Computed values

At the PET-OMat-S (machine-learned potential) level, SnGeN2 [R-3m] shows an enthalpy of formation of 0.41 eV atom⁻¹.
According to r²SCAN+U, CsFeCr2O8 [C2/m] has a computed smallest valence-to-conduction band separation at the same k-point of 2.23 eV.
According to r²SCAN+rVV10, Sn2Cd2SeTe3 [P3m1] (remark: doubtful: this method may have relaxed the cell to another structure than the given one) has a cell volume per atom of 36.7 Å³/atom.
At the r²SCAN+rVV10 level, a film of Ag(111) on GeO2(100) (rutile structure) shows a film–substrate separation of 2.43 Å.
According to r²SCAN+rVV10, Ta2CSb2 [R-3m] has a λ_dip (reflectance) of 430 nm and a R_min at the reflectivity dip of 48 %.
According to LDA, Te [P3121] has a computed direct band gap of 0.478 eV. Experiment gives it a band gap of 0.33 eV (0 K).
At the r²SCAN+rVV10 level, monoclinic Nb2O5(001) on a hexagonal MoTe2(0001) substrate shows a W_sep of 0.25 J m-2, a minimum interfacial distance of 3.14 Å and an interface dipole Δ of 0.19 eV.
At the r²SCAN level, Pr2Pd2In [P4/mbm] shows a real part of the dielectric constant at a wavelength of 633 nm of -1.2 and an imaginary part of the dielectric function at 633 nm of 15.
According to r²SCAN, Ni5Cu [P4/mmm] has a C11 of 366 GPa, a C12 of 94.0 GPa, a C13 of 170 GPa, a C33 of 281 GPa, a C44 of 134 GPa and a C66 of 59.8 GPa.
According to PET-OMAD-S+D3(BJ) (machine-learned potential), a sheet of NiO2 (two layers, turned 180°, O over Ni) has a bilayer E_bind per unit area of 0.409 J m-2.
At the r²SCAN+rVV10 level, BaSr3As3 [P213] shows a mean Bader atomic volume of barium of 27.6 Å³, a mean Bader atomic volume of strontium of 20.7 Å³ and a mean Bader atomic volume of arsenic of 42.5 Å³.
At the GGA-PBEsol level, rocksalt magnesium sulfide shows a bulk elastic modulus of 78 GPa. Experiment gives MgS (Fm-3m) a bulk modulus of 78.9 GPa.